DFT results

crystal; space group; theory; result
LiSbS₂; Pmm2; r2SCAN meta-GGA; "unit-cell volume 367.2 Å³; number of atoms in the cell 16; volume per atom 22.95 Å³"
Ba₃Ho₂O₅Cl₂; I4/mmm; r2SCAN meta-GGA; "unit-cell volume (Z = 2) 481.9 Å³; volume per atom 20.08 Å³"
Cd₄SSe₃; Cm; Stillinger-Weber (force field); "cell volume 431.2 Å³; number of formula units Z 2"
CoNi; P4/nmm; MACE-MPA-0 (machine-learned potential); "cell volume 43.77 Å³; number of formula units Z 2"
In2Al2PSb3; P-4m2; r2SCAN+SOC; "unit cell volume 238.4 Å³; number of formula units Z 1"
SrMg₅Ni₂; C2/m; PET-OMat-S (machine-learned potential); unit cell volume (16 atoms) 348.4 Å³
Dy₂GeO₅; C2/c; r2SCAN meta-GGA; conventional cell volume (Z = 8) 894.7 Å³
Cd₃STe₂; P3̄m1; MACE-MPA-0 (machine-learned potential); volume of the conventional unit cell (6 atoms) 157.2 Å³
AgS; C2/c; r2SCAN meta-GGA; "conventional cell volume (Z = 4) 159.4 Å³; volume per atom 19.93 Å³"
NO₂; Im3̄; DFT-LDA; "unit cell volume (36 atoms) 388.7 Å³; volume per atom 10.80 Å³"
RbTe; Pbam; OFR2; "unit-cell volume 304.7 Å³; number of atoms in the cell 8; volume per atom 38.09 Å³"
monoclinic GaTe; C2/m; r2SCAN+rVV10; "unit cell volume 730.8 Å³; number of formula units Z 12"
hexagonal close-packed Sn; -; r2SCAN meta-GGA; "volume of the conventional unit cell 53.83 Å³; number of atoms in the cell 2"
PbCu₂S₂; I4/mmm; r2SCAN meta-GGA; "unit-cell volume 179.0 Å³; number of atoms in the cell 10"
Ta2AlB6; P6/mmm; DFT (PBE); "unit cell volume 80.91 Å³; number of atoms in the cell 9; volume per atom 8.990 Å³"
AuCu3-type TmIn₃; -; LAK; "unit cell volume 101.7 Å³; number of formula units Z 1; volume per atom 25.42 Å³"
La₃O₃Se; R3̄; r2SCAN meta-GGA; cell volume V (hexagonal axes, Z = 6) 921.9 Å³
YMoB₄; Pbam; r2SCAN+rVV10; "cell volume V 253.0 Å³; number of formula units Z 4"
RhSi; P21/c; vdW-DF-cx; "conventional cell volume 104.9 Å³; number of formula units Z 4; volume per atom 13.11 Å³"
Zn₅STe₄; R3m; Stillinger-Weber (force field); "cell volume V (hexagonal axes) 795.9 Å³; number of formula units Z 3"
CaSc2Se3; P-3m1; r2SCAN meta-GGA; "cell volume V 132.1 Å³; number of formula units Z 1"
CaIrSi₃; I4mm; DFT (PBEsol); unit cell volume (Z = 2) 171.4 Å³
EuOs₄Bi₁₂; Im3̄; PBE+U; "cell volume V 954.0 Å³; number of formula units Z 2; volume per atom 28.06 Å³"
BaAg₂SnSb₂; P3̄m1; r2SCAN+rVV10; "conventional cell volume 165.4 Å³; number of formula units Z 1"
fcc Fe; Fm-3m; PBE+D2; "unit cell volume 39.58 Å³; number of atoms in the cell 4; volume per atom 9.895 Å³"
SrLiAs; P63/mmc; HSE06 hybrid DFT; volume of the conventional unit cell (Z = 2) 142.2 Å³
tetragonal BaTiO3; P4mm; WC; "unit cell volume 63.78 Å³; number of atoms in the cell 5; volume per atom 12.76 Å³"
CrF₂; P2₁/c; DFT (PBEsol); "unit cell volume (Z = 2) 77.56 Å³; volume per atom 12.93 Å³"
PrCoO₃; Pnma; r2SCAN+U; "cell volume V (Z = 4) 227.8 Å³; volume per atom 11.39 Å³"
GaSi; Pmma; r2SCAN meta-GGA; "volume of the unit cell (Z = 40) 1530 Å³; volume per atom 19.12 Å³"
BaPdO₃; P6₃22; r2SCAN meta-GGA; "volume of the conventional unit cell 170.7 Å³; number of formula units Z 2"
TaPdB; Cmcm; r2SCAN meta-GGA; "unit-cell volume 148.3 Å³; number of atoms in the cell 12"